Simulation summary

crystal  symmetry  functional  hydrogenic donor binding energy [meV]  donor Bohr radius [Å]  effective static dielectric constant seen by a point charge
Rb2Be2Si2O7  Pnn2  r2SCAN  303.87  4.5  5.9